{"compound": "LaY2Mg3Pt3", "space_group": "No. 38", "method": "r2SCAN", "Pt 5d orbital occupancy per atom": 9.2, "mean energy of the filled platinum 5d states measured from the Fermi level [eV]": -3.52}
{"compound": "ScMg3In4", "space_group": "No. 139", "method": "r2SCAN", "ρλ product along the least favorable axis [×10⁻¹⁶ Ω m²]": 15.8}
{"compound": "Mg2MnO3", "space_group": "No. 71", "method": "r2SCAN+U", "elastic stiffness C11 [GPa]": 308, "elastic stiffness C12 [GPa]": 106, "elastic stiffness C13 [GPa]": 67.0, "elastic stiffness C22 [GPa]": 276, "elastic stiffness C23 [GPa]": 111, "elastic stiffness C33 [GPa]": 321}
{"compound": "Ru6ZnSi5", "space_group": "Immm", "method": "r2SCAN", "G-modulus [GPa]": 117, "Young modulus [GPa]": 307, "Poisson's ratio (μ)": 0.31, "density [g/cm^3]": 9.04, "inverse volume compressibility [GPa]": 270, "universal anisotropy index A^U": 0.44}
{"compound": "ordered Sn0.5Si0.5Se2", "space_group": "No. 112", "method": "r2SCAN+rVV10 shifted to the HSE06 gap", "theoretical energy difference ΔE (absorption onset minus band gap) [eV]": 0.25, "E_onset (direct absorption, α = 10/μm) [eV]": 2.80, "direct contribution to the absorption coefficient at 589 nm [per μm]": 4.1, "photovoltaic efficiency limit of a 0.5 μm film from direct optical transitions [%]": 25.7}
{"compound": "Sc2Co5AlB2", "space_group": "No. 127", "method": "r2SCAN", "Sc 3d orbital occupancy per atom": 2.0, "mean energy of the filled scandium 3d states measured from the Fermi level [eV]": -2.39, "Co 3d orbital occupancy per atom": 7.9, "mean energy of the filled cobalt 3d states measured from the Fermi level [eV]": -1.94, "Al 3p orbital occupancy per atom": 2.5, "mean energy of the filled aluminum 3p states measured from the Fermi level [eV]": -3.28}
{"compound": "TeAsBr", "space_group": "No. 186", "system": "on the lattice of TeAsCl", "method": "MACE-MPA-0+D3(BJ) (machine-learned potential)", "lowest ω_opt(Γ) (< 0 if imaginary) [1/cm]": 30.29}
{"compound": "Ba2TaN3", "space_group": "No. 15", "method": "HSE06+D3", "theoretical bandgap energy [eV]": 2.96}